Computed values

SrBi2S4 in R-3m was studied in r2SCAN+rVV10, where its cell volume per atom equals 26.5 Å^3/atom.